Calculated properties

## HfNb (P4/nmm)
r²SCAN results
states at the Fermi level per eV per atom of its element (Hf 5d): 1.27
states at the Fermi level per eV per atom of its element (Nb 4d): 1.12